DFT results

## Al6 Cu5 Rh1 (Pmmm, #47)
PBE results
unit cell volume (12 atoms): 161.6 Å³

## Li2BaPt (Pmmn)
r2SCAN results
volume of the unit cell: 186.4 Å³
number of formula units Z: 2

## L10 PtNi (P4/mmm, #123)
SevenNet-l3i5 (machine-learned potential) results
cell volume V (Z = 1): 26.80 Å³
volume per atom: 13.40 Å³

## Ge2 Hf1 O8 Si1 (C2/m, #12)
PET-OMAD-S (machine-learned potential) results
conventional cell volume: 232.2 Å³
number of atoms in the cell: 24
volume per atom: 9.677 Å³

## Nb1 Rh6 V1 (P4/mmm, #123)
r2SCAN results
unit cell volume: 111.6 Å³
number of atoms in the cell: 8
volume per atom: 13.95 Å³

## Sc1 Sn1 (Pnma, #62)
r2SCAN results
cell volume V (Z = 4): 189.9 Å³

## Cs2 Mg1 S4 Sn1 (I-42m, #121)
PBE0-1/3 results
unit cell volume (16 atoms): 482.2 Å³

## Ca1 Mg1 O8 Ti4 (Amm2, #38)
PBE results
unit cell volume: 292.8 Å³
number of atoms in the cell: 28
volume per atom: 10.46 Å³

## Al5 Cu1 (P-3m1, #164)
r2SCAN+SOC results
unit cell volume (Z = 1): 90.67 Å³

## V7 W1 (R-3m, #166)
r2SCAN results
unit cell volume (hexagonal axes): 657.1 Å³
number of formula units Z: 6

## Cs1 Er1 Te3 Zn1 (Cmcm, #63)
MS2 results
unit cell volume (Z = 4): 857.8 Å³

## NaSbP2S6 (P21)
r2SCAN results
conventional cell volume (20 atoms): 474.6 Å³

## Al2 Li5 (C2/c, #15)
PBEsol results
unit cell volume (28 atoms): 473.2 Å³

## Al
LDA results
cell volume: 63.30 Å³
number of atoms in the cell: 4

## Li1 O4 Si1 Y1 (Pbcn, #60)
HSE06 results
volume of the conventional unit cell (28 atoms): 288.1 Å³

## Ca2GeS4 (Pnma)
r2SCAN+rVV10 results
unit-cell volume (28 atoms): 700.0 Å³

## Cu1 F6 K1 Na1 Rb1 (F-43m, #216)
PBEsol results
unit-cell volume: 575.4 Å³
number of atoms in the cell: 40
volume per atom: 14.38 Å³

## Ge5 Si7 (Cm, #8)
r2SCAN results
cell volume: 509.7 Å³
number of atoms in the cell: 24
volume per atom: 21.24 Å³

## Ra3 Sr1 Te4 (Cmmm, #65)
r2SCAN results
conventional cell volume: 726.1 Å³
number of atoms in the cell: 16
volume per atom: 45.38 Å³

## Cl4 K2 Zn1 (I4/mmm, #139)
BEEF-vdW results
cell volume V (Z = 2): 395.3 Å³
volume per atom: 28.24 Å³

## H<sub>4</sub>NBr phase III
PBEsol+D3 results
cell volume: 118.4 Å³
number of atoms in the cell: 12
volume per atom: 9.870 Å³

## Co1 Cu1 Ir1 Ni1 (P3m1, #156)
PBEsol results
unit-cell volume: 47.81 Å³
number of formula units Z: 1
volume per atom: 11.95 Å³

## Be1 Cl4 Mn1 (Pc, #7)
r2SCAN+U results
volume of the unit cell: 297.0 Å³
number of formula units Z: 2

## HgZnSe2 (P3m1)
r2SCAN results
unit cell volume: 521.4 Å³
number of formula units Z: 5

## ordered MoAs<sub>0.5</sub>P<sub>0.5</sub> (Pmc2<sub>1</sub>, #26)
r2SCAN results
volume of the conventional unit cell: 123.4 Å³
number of atoms in the cell: 8

## S2 Se1 Y2 (C2, #5)
HSE06 results
volume of the conventional unit cell: 544.6 Å³
number of formula units Z: 4

## Nb1 Ni2 (Immm, #71)
r2SCAN+rVV10 results
unit cell volume: 76.18 Å³
number of formula units Z: 2

## Ni2ZrSn (Fm-3m)
LDA results
unit cell volume: 234.9 Å³
number of formula units Z: 4

## Ba1 Cu2 La2 O7 (I4/mmm, #139)
r2SCAN results
unit-cell volume (24 atoms): 311.0 Å³

## Ru4CuPtAl6 (C2/m)
HSE06 results
unit-cell volume: 317.1 Å³
number of formula units Z: 2

## Pb3 Se4 Sn2 Te1 (I4mm, #107)
PET-MAD-S 1.6 (machine-learned potential) results
unit-cell volume: 603.5 Å³
number of atoms in the cell: 20

## Mg1 O2 Sn1 (P3m1, #156)
MACE-MPA-0 (machine-learned potential) results
remark: doubtful: it relaxed to a cell whose proportions differ from the given one's by over 8%
unit cell volume: 279.5 Å³
number of atoms in the cell: 16
volume per atom: 17.47 Å³